DFT results

| Formula | Symmetry | Functional | Calculated band gap [eV] |
|---|---|---|---|
| Li2UV2S6 | C2/m | HSE06 | 1.01 |
| CuPd3Zr2 | #99 | r2SCAN | 0.00 |